formula & symmetry & method & remark & conventional cell volume (hexagonal axes) [Å³] & number of atoms in the cell \\
\hline
Co$_3$IrTa$_2$ & R$\bar{3}$m & MS-B86bl & doubtful & 241.6 & 18 \\